DFT results

SevenNet-0 (machine-learned potential) gives Ba$_2$CoNPd (#123) a conventional cell volume (Z = 1) of 119.2 Å³ and a volume per atom of 23.83 Å³. WC gives WCdInF6 (P312) (remark: doubtful: the cells may be in different spin or electronic states, so their differences needn't come from the stated change) a volume of the conventional unit cell (9 atoms) of 186.9 Å³. r²SCAN predicts that Na2CuP (P63/mmc) has a cell volume (Z = 2) of 144.8 Å³. GGA-PBEsol predicts that AgAl$_3$Ni (#8) has a conventional cell volume (10 atoms) of 148.6 Å³.